Calculations on a pair made of a carbon atom occupying a gallium lattice site and a nitrogen vacancy defect in hexagonal GaN with HSE06 (remark: C_Ga–v_N can rearrange into a lower defect) yield a μ_spin(q = +4) of 0 μ_B, a μ_spin(q = +2) of 0 μ_B, a μ_spin(q = +1) of 1 μ_B and a μ_spin(q = 0) of 0 μ_B.
Calculations on In on Si's site next to interstitial Si in diamond cubic Si in Fd-3m with HSE06 yield a μ_spin(q = +1) of 0 μ_B and a μ_spin(q = 0) of 1 μ_B.